Calculations on GdCo3B2 (space group P6/mmm) with r²SCAN yield a gadolinium phonon band centre of 120 cm⁻¹, a cobalt phonon band centre of 234 cm⁻¹ and a boron phonon band centre of 503 cm⁻¹.